Simulation summary

calcium palladium boride CaPd5B2 in Immm by DFT (r2SCAN) → optical absorption per unit volume of a small spherical particle in water between 400 and 700 nm 17 μm²/μm³, optical absorption per unit volume of a small spherical particle in water between 700 and 1350 nm 4.3 μm²/μm³
tantalum zinc silicide Ta4ZnSi in I422 by DFT (r2SCAN) → optical absorption per unit volume of a small spherical particle in water between 400 and 700 nm 11 μm²/μm³, optical absorption per unit volume of a small spherical particle in water between 700 and 1350 nm 4.8 μm²/μm³
barium strontium gallium germanide BaSrGaGe in Amm2 by DFT (r2SCAN) → optical absorption per unit volume of a small spherical particle in water between 400 and 700 nm 15 μm²/μm³, optical absorption per unit volume of a small spherical particle in water between 700 and 1350 nm 5.3 μm²/μm³
Zr6PdZn in Pm-3 by DFT (r2SCAN) → optical absorption per unit volume of a small spherical particle in water between 400 and 700 nm 15 μm²/μm³, optical absorption per unit volume of a small spherical particle in water between 700 and 1350 nm 3.3 μm²/μm³